Calculated properties

Crystal, Space group, Theory, Remark, Result
CaMg14Zr, "P4/mmm, no. 123", r2SCAN, -, reflectance (450 nm) 77 %; reflectance (550 nm) 74 %; reflectance (633 nm) 76 %; reflectance (650 nm) 76 %
Nb7S12, "C2/m, no. 12", r²SCAN+rVV10, "metallic, and in good metals electrons carry most of the heat", bulk over shear modulus 2.03; longitudinal sound speed 4.77 km/s; transverse sound speed 2.60 km/s; mean sound speed 2.90 km/s; Debye temperature 325 K; minimum lattice thermal conductivity 0.78 W/(m K)
2H delafossite cuprous ferrite, -, r2SCAN, -, tensile strain at the peak stress 20 %; ideal tensile strength along c 44.7 GPa
Rb2ZnAsH, P21/m, HSE06, -, theoretical least direct gap 2.40 eV; theoretical band gap with spin-orbit coupling 2.32 eV